Computed values

Compound	Space group	Theory	Result
CdGePBi	I2$_1$2$_1$2$_1$	PET-OMat-S+D3(BJ) (machine-learned potential)	unit cell volume 443.4 Å³; number of formula units Z 4
Ni$_4$HfMg	F-43m	DFT-LDA	unit cell volume (Z = 4) 298.2 Å³
HfRbCsCl$_2$I$_4$	Cm	DFT-LDA	unit cell volume (Z = 2) 617.9 Å³
Pt$_2$Ge$_5$	C2/c	r²SCAN	unit cell volume 497.3 Å³; number of atoms in the cell 28; volume per atom 17.76 Å³
Zn$_3$La$_2$Si	Fmmm	HSE	unit cell volume (Z = 8) 1099 Å³
K3CeU3S8	R-3m	r2SCAN+rVV10	unit cell volume (hexagonal axes) 1284 Å³; number of atoms in the cell 45; volume per atom 28.54 Å³
Ag$_2$CaS$_2$	P-3m1	WC	unit cell volume (5 atoms) 100.4 Å³
NiPt2Zn	P4/mmm	r²SCAN	unit cell volume 54.52 Å³; number of atoms in the cell 4